Compound	Space group	Theory	Remark	Result
Li2Ru	Ibam	r2SCAN+rVV10	-	total spin moment 0.00 μB/formula unit
AmP (americium phosphide)	R3̄m, rhombohedral	DFT-HSE06	not the ground state	magnetic moment 0.00 μB/formula unit
Cu₂HgGeTeS₃	Cm, monoclinic	HSE06+D3	-	total magnetic moment 0.00 μB per formula unit
half-Heusler MgNiBi	-	DFT-r2SCAN	-	magnetic moment 0.00 μB per formula unit
RbIrSeS	P3m1, trigonal	DFT-r2SCAN	-	net magnetic moment per formula unit 0.00 μB
Ti₃Ni	Pm3̄n, cubic	DFT-r2SCAN	the magnetic order is undecided	net magnetic moment per formula unit 0.00 μB
KAuTe	P63/mmc	optB86b-vdW	-	net moment per formula unit 0.00 μB
MnCr₆Ga₆	Immm, orthorhombic	DFT-r2SCAN	doubtful; another spin order may be lower	total spin moment 4.80 μB per formula unit
VAu₄	C2/m, monoclinic	DFT-PBEsol	-	net magnetic moment 0.00 μB/formula unit
Cs₂SiTe₃	C2/m, monoclinic	DFT-r2SCAN	-	total magnetic moment per formula unit 0.00 μB
B₄SeS₃	Pm, monoclinic	r2SCAN+rVV10	-	magnetic moment per formula unit 0.00 μB
Fe₂MnSi	P4/mmm, tetragonal	DFT-PBE	-	net magnetic moment 5.86 μB/formula unit